{"compound": "AlZn3Li2", "space_group": "R-3m", "method": "vdW-DF2", "volume of the unit cell (hexagonal axes) [Å³]": 321.5, "number of formula units Z": 3}
{"compound": "AlIr3Y3", "space_group": "Cmcm", "method": "r2SCAN", "volume of the unit cell [Å³]": 577.6, "number of formula units Z": 4}
{"compound": "UCdSr2O6", "space_group": "P21/c", "method": "r2SCAN", "volume of the unit cell [Å³]": 300.2, "number of formula units Z": 2, "volume per atom [Å³]": 15.01}
{"compound": "Zn5Ga", "space_group": "P-3m1", "method": "PET-MAD-S 1.6 (machine-learned potential)", "volume of the unit cell [Å³]": 89.54, "number of formula units Z": 1}
{"compound": "W2Ta2O11", "space_group": "R-3m", "method": "r2SCAN+rVV10", "volume of the unit cell (hexagonal axes) [Å³]": 689.0, "number of formula units Z": 3, "volume per atom [Å³]": 15.31}
{"compound": "Sc2S", "space_group": "P-3m1", "method": "HSE06", "volume of the unit cell (3 atoms) [Å³]": 61.96}
{"compound": "VScCa2O6", "space_group": "I4/m", "method": "PBEsol", "volume of the unit cell [Å³]": 226.8, "number of atoms in the cell": 20, "volume per atom [Å³]": 11.34}
{"compound": "PbCdF6", "space_group": "R-3", "method": "OFR2", "volume of the unit cell (hexagonal axes, 24 atoms) [Å³]": 363.5}
{"compound": "ZrTe2", "space_group": "P-3m1", "method": "vdW-DF-cx", "volume of the unit cell [Å³]": 86.55, "number of formula units Z": 1}
{"compound": "Zn4Se3S", "space_group": "Pm-3m", "method": "PET-OMat-S (machine-learned potential)", "volume of the unit cell [Å³]": 150.6, "number of formula units Z": 1}
{"compound": "PdV4Si5", "space_group": "P4/mmm", "method": "r2SCAN", "volume of the unit cell (Z = 1) [Å³]": 130.4}
{"compound": "ScBN2", "space_group": "R3m", "method": "PBE", "volume of the unit cell (hexagonal axes) [Å³]": 120.9, "number of atoms in the cell": 12, "volume per atom [Å³]": 10.07}
{"compound": "PtCoRuW", "space_group": "Pmmm", "method": "PBEsol", "volume of the unit cell [Å³]": 53.66, "number of atoms in the cell": 4}
{"compound": "PtCuKS3", "space_group": "Cmcm", "method": "r2SCAN", "volume of the unit cell [Å³]": 493.2, "number of formula units Z": 4}
{"compound": "CdZnS2", "space_group": "P-4m2", "method": "Stillinger-Weber (force field)", "volume of the unit cell [Å³]": 177.2, "number of formula units Z": 2, "volume per atom [Å³]": 22.15}
{"compound": "Cd5Rh2", "space_group": "Pbam", "method": "r2SCAN", "volume of the unit cell [Å³]": 264.3, "number of formula units Z": 2}